niobium oxide (NbO2) (C2/m), at a temperature of 300 K by DFT (r2SCAN) -> a-axis κph within one 100 nm crystallite 5.9 W/(m K), lattice thermal conductivity along the b axis within a single 100 nm grain 8.7 W/(m K), κL ∥ c (within one 100 nm grain) 5.3 W/(m K)
As10Te3 (R-3m) by PET-MAD-S 1.6 (machine-learned potential) (remark: doubtful: it includes the strain energy of another functional's geometry) -> heat of formation 0.1 eV atom⁻¹
silver palladium oxide (Ag2PdO2) (Immm), conduction electrons by HSE06+SOC -> (S²σ/τ)_max at room temperature subject to abs(S) ≥ 100 μV/K 3.2 ×10¹⁰ W/(m K² s), (S²σ/τ)_max at T = 600 K subject to abs(S) ≥ 100 μV/K 10 ×10¹⁰ W/(m K² s), (S²σ/τ)_max at T = 900 K subject to abs(S) ≥ 100 μV/K 33 ×10¹⁰ W/(m K² s)
zinc hafnium oxide (ZnHfO3) (R3c) by DFT (r2SCAN) -> heat of formation -2.9 eV atom⁻¹
LiBeN (P21/c), at 600 K by DFT (r2SCAN) -> median vg (heat carriers, lowest-κ direction) 3.1 km s⁻¹, median relaxation time of heat-carrying phonons along the lowest-κ direction 1.8 ps
silver aluminum telluride (AgAlTe2) (P3m1) by DFT (PBEsol) -> stiffness matrix element C44 10.89 GPa, Hill-averaged Poisson ratio 0.368, polycrystalline longitudinal sound velocity 3.587 km s⁻¹, aggregate shear-wave velocity VS 1.637 km s⁻¹, Debye temperature ΘD from the average sound velocity 185.2 K
barium niobium nitride (Ba2NbN3) (C2/c), (001) surface plane, film thickness 19.7 Å by DFT (r2SCAN) -> surface electron affinity (EA) 1.5 eV
scandium telluride (Sc2Te3) (Fddd), (001) surface plane, outermost layer ScTe2, subsurface Sc2Te2, from the bulk band edges by r²SCAN+rVV10 -> surface electron affinity (EA) 4.7 eV
Al2H2FBr3 (P3m1) by HSE06+BSE -> binding energy E_bind of the lowest momentum-direct exciton 0.693 eV, lowest bright exciton energy 2.850 eV, refractive index n at 589 nm with electron-hole interaction 2.497
HgCdTe2 (P-4m2), at 300 K by r²SCAN+rVV10 -> 50% thermal conductivity accumulation frequency 25 cm^-1, 90% thermal conductivity accumulation frequency 79 cm^-1
hafnium titanium oxide (HfTiO4) (P2/c), at a temperature of 300 K by DFT (r2SCAN) -> 50% thermal conductivity accumulation frequency 79 cm^-1, 90% thermal conductivity accumulation frequency 375 cm^-1
Zn3Al2SeS5 (R3) by DFT (r2SCAN) -> heat capacity per unit mass at constant volume and 298 K 0.494 J/g·K